Compound  Space group  Theory  Electronic density of states N(EF) with SO coupling [per eV per atom]  Cohesive energy including spin-orbit coupling [eV/atom]
orthorhombic LaHfCo10  Pmmm  r2SCAN meta-GGA  0.77  4.70